compound & space group & system & functional & remark & result \\
\hline
CaCu₄In & F-43m, #216 & (111) surface plane, terminated by Ca over Cu & r2SCAN & - & work function Φ 2.77 eV \\
SrSn₂Cl₆·5H₂O & C2/c, #15 & erbium incorporated on the tin sublattice & r²SCAN+rVV10 with HSE06 band edges & 4f levels left out & charge-state transition level (+1/-1) referenced to the VBM 3.25 eV; charge-state transition level (+1/-1) under the CBM 1.58 eV \\